| compound | space group | functional | misfit strain for the best symmetry-preserving match to Si(001) [%] | smallest commensurate supercell area on Si(001) with at most 2% strain [Å²] | misfit strain for the best simple symmetry-preserving match to Si(001) [%] | strain ε at the optimal simple lattice match with Si(001) [%] |
|---|---|---|---|---|---|---|
| Mn2Ni3Ge | P4/nmm | DFT-r2SCAN | 1.9 | 15 | 1.9 | 1.9 |